Calculated properties

1. low quartz (silicon dioxide): HSE06@PBE calculated bandgap energy 7.69 eV; vs expt.: band gap 9.0 eV (quartz, approximate)
2. KZnAs (P-6m2): an optimally tuned hybrid with spin-orbit coupling calculated bandgap energy 1.23 eV
3. CuHgSeI (P2_12_12_1): HSE06+D3 calculated bandgap energy 1.75 eV
4. thorium nitride iodide (Pmmn): HSE06 calculated bandgap energy 3.77 eV